Compound & Space group & Theory & Result \\
\hline
Co₇W & P6̄m2 & r2SCAN & equilibrium volume at room temperature 11.25 Å³/atom; static-lattice bulk modulus 228 GPa; electronic specific heat Cel 5.6 J/(mol K) \\
ZnMg₃₁O₃₂ & Pm3̄m & r2SCAN & equilibrium volume at room temperature 9.46 Å³/atom; crystal density (300 K) 3.65 g/cm^3; static-lattice bulk modulus 168 GPa; modulus of hydrostatic compression at a temperature of 0 K 161 GPa; modulus of hydrostatic compression at a temperature of 300 K 159 GPa; heat capacity at constant pressure (T = 300 K) 1210 J/(mol K) \\